DFT results

Ga4InMgSe8 (space group F-43m) was studied in MS-PBEl, where its unit cell volume (Z = 4) equals 1345 Å³.
Within r²SCAN, Cd2Zn3BeS4Se2 (space group P1) is found to have a unit cell volume of 254.9 Å³ and a number of atoms in the cell of 12.
GaIn6SbAs6 (space group R3m) was studied in r2SCAN+D3(BJ)-ATM, where its unit cell volume (hexagonal axes, Z = 3) equals 1185 Å³.
Ta4CoNi (space group Cmme) was studied in r²SCAN, where its unit cell volume equals 369.9 Å³ and its number of atoms in the cell equals 24.
Within GGA-PBEsol, LaAlO3 (space group I4/mcm) is found to have a unit cell volume of 215.7 Å³ and a number of formula units Z of 4.
MoTiS3 (space group P2_1/m) was studied in r²SCAN, where its unit cell volume (10 atoms) equals 169.8 Å³ and its volume per atom equals 16.98 Å³.
Within PBE+D3, tetragonal SrC2 (space group I4/mmm) is found to have a unit cell volume of 112.4 Å³, a number of formula units Z of 2 and a volume per atom of 18.74 Å³.
MgAs2 (space group I4122) was studied in PET-OMAD-S (machine-learned potential), where its unit cell volume (12 atoms) equals 283.8 Å³.
CdTi53C27N27 (space group P1) was studied in r²SCAN, where its unit cell volume equals 1065 Å³ and its number of atoms in the cell equals 108.
Within r²SCAN, AlInCaS4 (space group Cmcm) is found to have a unit cell volume of 677.0 Å³ and a number of formula units Z of 4.
Ni14Mn3Lu2 (space group R-3m) was studied in r²SCAN, where its unit cell volume (hexagonal axes) equals 717.6 Å³, its number of formula units Z equals 3 and its volume per atom equals 12.59 Å³.
trigonal Cr2NaK3O8 was studied in r²SCAN, where its unit cell volume (14 atoms) equals 219.8 Å³ and its volume per atom equals 15.70 Å³.
Within GGA-PBEsol, Cu2FeSr3O6 (space group C2/m) is found to have a unit cell volume of 312.0 Å³ and a number of formula units Z of 2.
SnLa4Te4 (space group C2/m) was studied in PET-OMAD-S (machine-learned potential), where its unit cell volume (18 atoms) equals 691.0 Å³.
Within MACE-MPA-0 (machine-learned potential), InLa2 (space group P6_3/mmc) is found to have a unit cell volume of 194.8 Å³ and a number of formula units Z of 2.
MnCo3Li3O8 (space group R-3m) was studied in PBE+U, where its unit cell volume (hexagonal axes, 45 atoms) equals 401.8 Å³.
Within r²SCAN, Zr5ScN6 (space group C2/m) is found to have a unit cell volume (24 atoms) of 286.3 Å³.
Within HISS, Mo2VTa2 (space group R-3m) is found to have a unit cell volume (hexagonal axes) of 237.5 Å³ and a number of formula units Z of 3.
C10H10Cl2N6O2Zn (space group P2_1/m) was studied in r2SCAN+rVV10, where its unit cell volume equals 657.8 Å³, its number of formula units Z equals 2 and its volume per atom equals 10.61 Å³.
Within r²SCAN, NiCo4Zr5 (space group P4/mmm) is found to have a unit cell volume of 164.9 Å³ and a number of formula units Z of 1.
Within GFN1-xTB (tight binding), MgPb3Se2Te2 (space group R3m) is found to have a unit cell volume (hexagonal axes, 24 atoms) of 628.8 Å³.
Within r²SCAN, AlIn2NAs2 (space group Cm) is found to have a unit cell volume of 257.6 Å³ and a number of atoms in the cell of 12.
InZnSc2 (space group Fm-3m) was studied in rVV10, where its unit cell volume (16 atoms) equals 334.1 Å³ and its volume per atom equals 20.88 Å³.
Within GGA-PBEsol, Fe9S8 (space group Fm-3m) (remark: doubtful) is found to have a unit cell volume (68 atoms) of 911.8 Å³ and a volume per atom of 13.41 Å³.
Within GGA-PBEsol, Au8Li3 (space group C2/m) is found to have a unit cell volume of 351.2 Å³, a number of atoms in the cell of 22 and a volume per atom of 15.96 Å³.
Pd3Cu2O8 (space group Pmn2_1) was studied in r2SCAN+U, where its unit cell volume equals 286.0 Å³, its number of formula units Z equals 2 and its volume per atom equals 11.00 Å³.
Zn2LaBaSr8 (space group I4/mmm) was studied in HSE, where its unit cell volume (24 atoms) equals 1127 Å³.
RbCs2AsF6 (space group Fm-3m) was studied in PET-MAD-S 1.6 (machine-learned potential), where its unit cell volume equals 837.1 Å³ and its number of formula units Z equals 4.
CuCa (space group Cmcm) was studied in GGA-PBEsol, where its unit cell volume equals 182.1 Å³, its number of atoms in the cell equals 8 and its volume per atom equals 22.76 Å³.
ordered Mg0.75Hg0.25S (space group Cmmm) was studied in r2SCANh+SOC, where its unit cell volume (16 atoms) equals 296.5 Å³ and its volume per atom equals 18.53 Å³.
Within GGA-PBEsol, V2CoN3 (space group R-3m) is found to have a unit cell volume (hexagonal axes) of 146.2 Å³ and a number of formula units Z of 3.
Hg2CuBS4 (space group I-4) was studied in mBEEF, where its unit cell volume (Z = 2) equals 309.2 Å³ and its volume per atom equals 19.33 Å³.